Ba3Ti2O6 (I4/mmm)
functional: r²SCAN+U
unscreened plasma energy of the conduction electrons: 1.88 eV
smallest principal Drude plasma energy ħω_p: 0.06 eV
lowest-energy plasmon: 1.30 eV
width of the transparency window above the plasmon: 0.00 eV
solar absorptance α_s (opaque): 79 %
T_vis of a 10 nm film: 80 %

Ba2SrPd4Bi3 (P-4m2)
functional: r²SCAN+rVV10
unscreened plasma energy of the conduction electrons: 2.81 eV
smallest principal Drude plasma energy ħω_p: 2.02 eV
lowest-energy plasmon: 11.03 eV
solar absorptance α_s (opaque): 53 %
T_vis of a 10 nm film: 38 %
spectral width of the hyperbolic regime: 0.00 eV

SrRu2Zn2B (P4/mmm)
functional: r2SCAN meta-GGA
unscreened plasma energy of the conduction electrons: 3.17 eV
lowest-energy plasmon: 4.87 eV
width of the transparency window above the plasmon: 0.00 eV
solar absorptance α_s (opaque): 50 %
T_vis of a 10 nm film: 38 %
spectral width of the hyperbolic regime: 0.00 eV

La2Ni3Si2 (C2/m)
functional: r2SCAN meta-GGA
unscreened plasma energy of the conduction electrons: 3.76 eV
smallest principal Drude plasma energy ħω_p: 2.77 eV
lowest-energy plasmon: 14.23 eV
LSPR quality factor −ε′/ε″ (λ = 633 nm): 0.08
solar absorptance α_s (opaque): 42 %
T_vis of a 10 nm film: 25 %